We ran r2SCAN+rVV10 on a monoclinic Mn$_{4}$GaAl$_{5}$(100) slab (space group #12) (d$_{slab}$ = 11.8 Å) and found that its surface formation energy is 1.90 J m-2.
We ran r2SCAN on orthorhombic Ba$_{4}$GaSbO$_{8}$ (space group #65) and found that its vibrational contribution to the free energy at 50 K is 51 meV per atom, its vibrational contribution to the free energy at 100 K is 48 meV per atom, its vibrational contribution to the free energy at 200 K is 35 meV per atom, its vibrational contribution to the free energy at 298 K is 12 meV per atom, its vibrational contribution to the free energy at 600 K is -95 meV per atom and its vibrational contribution to the free energy at 1000 K is -294 meV per atom.
When monoclinic CuTcBr$_{6}$ (space group #12) is calculated with r2SCAN+rVV10 shifted to the HSE06 gap, the calculated blueshift of the absorption onset from the bandgap is 0.09 eV, the E$_{onset}$ (direct absorption, α = 10/μm) is 1.89 eV and the η$_{max}$ of an ideal 0.5 μm thick solar cell (direct transitions only) is 28.4 %.
When rhombohedral Ba$_{2}$AuAl (space group #160) is calculated with r2SCAN+rVV10, the DOS at E$_{F}$ with SOC is 0.72 per eV per atom.
We ran r2SCAN on monoclinic CaHfSi$_{2}$O$_{7}$ (space group #5) and found that its shear modulus is 69.0 GPa, its Young's modulus is 180 GPa, its ν is 0.30, its density ρ is 4.74 g/cm³, its bulk modulus (K) is 149 GPa and its universal anisotropy index A^U is 0.95.
We ran r2SCAN+U on trigonal YNiPuO$_{6}$ (space group #163) and found that its energy above the ground-state hull is 70 meV per atom, its density ρ is 6.92 g/cm³ and its formation enthalpy with spin-orbit coupling is -2.691 eV per atom.
We ran r2SCAN on tetragonal Y$_{5}$Rh$_{4}$Ga (space group #123) and found that its D(E$_{F}$) is 0.44 per eV per atom.
When triclinic C$_{13}$H$_{10}$Cl$_{2}$O$_{3}$S (space group #2) is calculated with r2SCAN+rVV10, the 44 component of the elastic stiffness tensor in Voigt notation is 4.9 GPa, the 55 component of the elastic stiffness tensor in Voigt notation is 4.9 GPa, the 66 component of the elastic stiffness tensor in Voigt notation is 5.4 GPa, the 14 component of the elastic stiffness tensor in Voigt notation is -1.1 GPa, the 15 component of the elastic stiffness tensor in Voigt notation is -0.6 GPa and the 16 component of the elastic stiffness tensor in Voigt notation is -2.7 GPa.
When monoclinic KSc(SeO$_{4}$)$_{2}$ (space group #12) is calculated with HSE06, the calculated lowest direct bandgap is 5.79 eV and the calculated band gap with SOC is 5.79 eV.
We ran PBEsol on EuWO4 (space group I41/a) and found that its magnetic moment per atom is 1.17 μ_B/atom.
We ran PBEsol on tetragonal HgHf$_{2}$Ti (space group #123) (lattice parameters set to MgHf$_{2}$Ti values) (remark: without LO-TO splitting) and found that its highest phonon wavenumber at q = 0 (without LO–TO splitting) is 227 cm-1.
We ran r2SCAN+SOC on a tetragonal Ca$_{5}$Zn$_{4}$Ga(101) slab (space group #123) (d$_{slab}$ = 10.6 Å) (remark: doubtful: it includes the strain energy of another functional's geometry) and found that its surface formation energy is 0.91 J m-2.